Simulation summary

WOSe in P312, No. 149 by r2SCAN+rVV10 → volume of the unit cell 1185 Å³, number of atoms in the cell 72